Sc<sub>6</sub>Sn<sub>2</sub>Ge (P31m, No. 157), V<sub>Sc</sub>[0] defect (11-fold site), 27-atom cell, from the pure elements / GGA-PBEsol / formation enthalpy: 2.28 eV
GaAl<sub>7</sub>O<sub>12</sub> (R-3, No. 148), V<sub>O</sub>[0] defect, site 18f at 0.01 0.83 0.08, O-rich / r²SCAN / formation enthalpy: 6.11 eV
alpha-trigermanium tetranitride, V<sub>Ge</sub>[0] defect, site 6c at 0.08 0.51 0, Ge-rich / r²SCAN / formation enthalpy: 6.49 eV
Ti<sub>3</sub>MnPd<sub>4</sub> (P4/mmm, No. 123), Mn<sub>Ti</sub>[0] defect (8-fold site), 32-atom cell, from the pure elements / r²SCAN (remark: doubtful: it includes the strain energy of another functional's geometry) / formation enthalpy: 0.46 eV
NiAsP (Cc, No. 9), V<sub>Ni</sub>[0] defect, Ni-rich / r²SCAN / formation enthalpy: 2.52 eV
Hf<sub>6</sub>ZrCN<sub>6</sub> (R3m, No. 160), C<sub>N</sub>[0] defect (site 2 of 6), 56-atom cell, from the pure elements / PET-OMAD-S (machine-learned potential) / formation enthalpy: 1.36 eV
NbWIrO9 (P3), neutral W interstitial, 36-atom cell, from the pure elements / GAM (remark: doubtful: it includes the strain energy of another functional's geometry) / formation enthalpy: -5.92 eV
LaCoC (P4<sub>2</sub>/mmc, No. 131), H<sub>i</sub>[0] defect, 24-atom cell, from the pure elements / BEEF-vdW (remark: doubtful: it includes the strain energy of another functional's geometry) / formation enthalpy: -0.27 eV
Si<sub>5</sub>C<sub>3</sub> (P3m1, No. 156), C<sub>Si</sub>[0] defect (site 5 of 5), 32-atom cell, Si-rich / GGA-PBEsol / formation enthalpy: 3.04 eV
TaNbMoAl<sub>9</sub> (Cm, No. 8), V<sub>Al</sub>[0] defect (next to 8 Al, 1 Mo and 3 Nb), 36-atom cell, from the pure elements / SevenNet-0 (machine-learned potential) / formation enthalpy: 1.31 eV
Co<sub>2</sub>Ni<sub>3</sub>Cu<sub>2</sub> (I4mm, No. 107), Ni<sub>Cu</sub>[0] defect (next to 8 Cu and 4 Ni), 35-atom cell, from the pure elements / r2SCAN+rVV10 (remark: doubtful: it includes the strain energy of another functional's geometry) / formation enthalpy: 0.10 eV
AgAl<sub>2</sub>Te<sub>4</sub> (P-42m, No. 111), N<sub>i</sub>[0] defect, 28-atom cell, from the pure elements / r2SCAN+SOC (remark: doubtful: it includes the strain energy of another functional's geometry) / formation enthalpy: 0.81 eV
TiSn<sub>4</sub>S<sub>9</sub>Se (P1, No. 1), Sn<sub>S</sub>[0] defect (site 9 of 9), 30-atom cell, from the pure elements / MS1 (remark: doubtful: it includes the strain energy of another functional's geometry) / formation enthalpy: 2.02 eV
LaInF<sub>6</sub> (Fm-3m, No. 225), H<sub>i</sub>[0] defect, 32-atom cell, from the pure elements / HSE06 (remark: doubtful: it includes the strain energy of another functional's geometry) / formation enthalpy: 2.29 eV
Co2Pd (P-62m), neutral Pd vacancy, 36-atom cell, Pd-rich / optPBE-vdW (remark: doubtful: it includes the strain energy of another functional's geometry) / formation enthalpy: 1.28 eV
Hf3Ti2Se9Te (P3m1), neutral Hf vacancy (site 1 of 3), 45-atom cell, from the pure elements / r2SCAN+D3(BJ) / formation enthalpy: 7.97 eV
BaHo<sub>2</sub>PdO<sub>5</sub> (P4/mbm, No. 127), V<sub>Pd</sub>[0] defect, Pd-rich / r²SCAN / formation enthalpy: 3.12 eV
YNaP2S6 (P-1), neutral V_Y, pure-element reservoirs, 40-atom supercell / r²SCAN / formation enthalpy: 9.27 eV
AcPtI, I<sub>Pt</sub>[0] defect in a sheet, 24-atom cell, from the pure elements / r2SCAN+rVV10 / formation enthalpy: 0.81 eV
Sc<sub>3</sub>Ge<sub>4</sub> (Cmcm, No. 63), V<sub>Ge</sub>[0] defect (next to 2 Ge and 7 Sc), 42-atom cell, Ge-rich / GGA-PBEsol / formation enthalpy: 1.80 eV
AgGa<sub>7</sub> (Fm-3m, No. 225), Ag<sub>Ga</sub>[0] defect (next to 2 Ag and 10 Ga), 32-atom cell, Ga-rich / GGA-PBEsol (remark: doubtful) / formation enthalpy: -0.40 eV
nickel diselenide (NiSe<sub>2</sub>), Ni<sub>Se</sub>[0] defect in a sheet, 36-atom cell, Se-rich / GGA-PBEsol / formation enthalpy: 2.28 eV
KHBrI (Pm, No. 6), K<sub>i</sub>[0] defect, 48-atom cell, from the pure elements / PET-OMat-S (machine-learned potential) / formation enthalpy: -1.53 eV
In<sub>3</sub>Ga<sub>3</sub>As<sub>4</sub>Sb<sub>2</sub> (Pmm2, No. 25), Sb<sub>Ga</sub>[0] defect (site 3 of 3), 24-atom cell, from the pure elements / GGA-PBEsol / formation enthalpy: 1.67 eV